Computed values

Mg3In3Ga2 in C2/m
functional: DFT (r2SCAN)
ε′(633 nm): -39
ε2 at 633 nm: 19

Mg3Rh2PtIn3 in P-62m
functional: DFT (r2SCAN)
ε′(633 nm): -1.4
ε2 at 633 nm: 12

BaPdGe2 in Pmmn
functional: DFT (r2SCAN)
ε′(633 nm): 4.8
ε2 at 633 nm: 12

Sr3Ga8 in Immm
functional: DFT (r2SCAN)
ε′(633 nm): 0.74
ε2 at 633 nm: 23

La6CoRh2Pd in R3
functional: DFT (r2SCAN)
ε′(633 nm): -0.17
ε2 at 633 nm: 19

BaNiCuSb2 in I-4m2
functional: DFT (r2SCAN)
ε′(633 nm): -0.94
ε2 at 633 nm: 10

Ba2Ni2Si in R-3m
functional: r2SCAN+rVV10
ε′(633 nm): -0.91
ε2 at 633 nm: 12

La3MgGa2 in P-3m1
functional: DFT (r2SCAN)
ε′(633 nm): -2.0
ε2 at 633 nm: 27

Sc3Ru2In3 in P-62m
functional: DFT (r2SCAN)
ε′(633 nm): -5.8
ε2 at 633 nm: 16

Y2PtGa8 in P4/mmm
functional: DFT (r2SCAN)
ε′(633 nm): -7.2
ε2 at 633 nm: 24

SrLaTe2 in P-3m1
functional: r2SCAN+rVV10
ε′(633 nm): 3.1
ε2 at 633 nm: 2.5

MnZn2 in I4_1/amd
functional: DFT (r2SCAN)
ε′(633 nm): -8.5
ε2 at 633 nm: 23

Ca3AuGa3Ge2 in P-62m
functional: DFT (r2SCAN)
ε′(633 nm): 7.7
ε2 at 633 nm: 31

NaZn13-type LaCo13
functional: DFT (r2SCAN)
ε2 at 633 nm: 23

PdSn4Se3 in Pm
functional: r2SCAN+rVV10
ε′(633 nm): 7.1
ε2 at 633 nm: 28

LaPd9Bi2 in P4/mmm
functional: DFT (r2SCAN)
ε′(633 nm): -0.92
ε2 at 633 nm: 29